Computed values

AlLa2Sb4 (P-4m2) was studied in r2SCAN+rVV10, where its average net Bader charge per La atom equals 1.49 e, its average net Bader charge per Al atom equals 1.52 e and its average net Bader charge per Sb atom equals -1.13 e.